Computed values

phonons alone in r²SCAN, at 300 K gives YTaN2 (space group #62) a mean free path of electrons at 300 K in r2SCAN of 12.4 nm.